Computed values

Calculations on Cd3MgTe3Se (space group Pm, #6) with MS1 yield a unit cell volume (8 atoms) of 266.8 Å³ and a volume per atom of 33.36 Å³. Calculations on barium strontium gold silicide (BaSrAu2Si2) (space group P-6m2, #187) with PET-OMAD-S (machine-learned potential) yield a unit cell volume of 596.0 Å³ and a number of formula units Z of 4. With r²SCAN, we obtain for VNi7 intermetallic (space group Amm2, #38) a unit cell volume (16 atoms) of 170.0 Å³. Calculations on YScN2 (space group P3m1) with MACE-MPA-0 (machine-learned potential) yield a unit cell volume of 158.0 Å³ and a number of formula units Z of 3.